DFT results

Within PET-OMAD-S (machine-learned potential), In2Al2AsP3 (P3m1) is found to have a volume of the unit cell of 187.5 Å³ and a number of formula units Z of 1.
PtTaTe5 (#63) was studied in r2SCAN+rVV10, where its conventional cell volume (28 atoms) equals 790.2 Å³ and its volume per atom equals 28.22 Å³.
TiNb2In (P4/mmm) was studied in DFT (r2SCAN), where its unit cell volume (Z = 1) equals 73.32 Å³.
Within PW91, TaNbSb2 (Imm2) is found to have a volume of the conventional unit cell of 174.2 Å³ and a number of atoms in the cell of 8.
MgV2TaO6 (#146) was studied in DFT (PBEsol), where its volume of the conventional unit cell (hexagonal axes) equals 317.6 Å³ and its number of formula units Z equals 3.
Within DFT (r2SCAN), NaTaWO6 (#139) is found to have a volume of the conventional unit cell of 464.4 Å³, a number of formula units Z of 4 and a volume per atom of 12.90 Å³.
Within DFT (r2SCAN), Hf4ZnC2Sb (#187) is found to have a unit cell volume of 134.2 Å³, a number of formula units Z of 1 and a volume per atom of 16.77 Å³.
InAlO3 (#161) was studied in DFT (PBEsol), where its cell volume V (hexagonal axes) equals 306.4 Å³, its number of formula units Z equals 6 and its volume per atom equals 10.21 Å³.